According to PBEsol+DMFT, Co₃CuNi₄ (P4/mmm) has an electronic specific heat coefficient of 145.44 mJ/(mol K²).
At the PBEsol+DMFT level, Ti₃NbN₄ (Pmm2) shows an electronic specific heat coefficient of 21.704 mJ/(mol K²).
According to PBEsol+DMFT, Ti₂Nb₄C₃ (P3̄m1) has an electronic specific heat coefficient of 22.041 mJ/(mol K²).
According to PBEsol+DMFT, Co2Pt5Ni3 (C2/m) has an electronic specific heat coefficient of 109.9 mJ/(mol K²).
According to PBEsol+DMFT, RhPdAs (P4/nmm) has an electronic specific heat coefficient of 0.966 mJ/(mol K²).
At the PBEsol+DMFT level, Nb3C2 (P4/mbm) shows an electronic specific heat coefficient of 5.755 mJ/(mol K²).
According to PBEsol+DMFT, YNi₂Al (P4/mmm) (lattice fixed to that of ScNi₂Al) has an electronic specific heat coefficient of 5.744 mJ/(mol K²).
According to PBEsol+DMFT, Ti₆CN₂ (P4₂/mnm) has an electronic specific heat coefficient of 12.051 mJ/(mol K²).
According to PBEsol+DMFT, Ti₃Sn (Pm3̄n) has an electronic specific heat coefficient of 21.004 mJ/(mol K²).
According to PBEsol+DMFT, HP-LaPdSn ([112̄0] axis strained uniaxially by +1.5%) has an electronic specific heat coefficient of 2.220 mJ/(mol K²).
At the PBEsol+DMFT level, ZrNbMn2 (P4/mmm) shows an electronic specific heat coefficient of 13.436 mJ/(mol K²).
At the PBEsol+DMFT level, TiTaMoCo (Imm2) shows an electronic specific heat coefficient of 22.088 mJ/(mol K²).
According to PBEsol+DMFT, Zr₆PdBi₂ (P6̄2m) has an electronic specific heat coefficient of 15.588 mJ/(mol K²).
According to PBEsol+DMFT, ZrVTe4 (P-3m1) (2 + 2 superlattice) has an electronic specific heat coefficient of 36.426 mJ/(mol K²).
At the PBEsol+DMFT level, VTiAs₂ (Pmc2₁) (lattice fixed to that of VCrAs₂) shows an electronic specific heat coefficient of 9.384 mJ/(mol K²).
At the PBEsol+DMFT level, BaNiO₃ (Pm3̄m) shows an electronic specific heat coefficient of 5.395 mJ/(mol K²).